C14H26MnO20S2 (space group P-1, triclinic) by hybrid DFT (HSE06) -> sizes of the largest moments within atomic spheres (Mn) 4.30 μB
SrNiF4 (space group I4/mcm) by hybrid DFT (HSE06) -> sizes of the largest moments within atomic spheres (Ni) 1.74 μB
Na2AgMnBr6 (sodium silver manganese bromide) (space group P1, triclinic) by hybrid DFT (HSE06) -> sizes of the largest moments within atomic spheres (Mn) 4.34 μB, sizes of the largest moments within atomic spheres (Ag) 0.19 μB
Ag5Br5F2 (space group C2/m, monoclinic) by hybrid DFT (HSE06) -> sizes of the largest moments within atomic spheres (Ag) 0.32 μB, sizes of the largest moments within atomic spheres (Br) 0.23 μB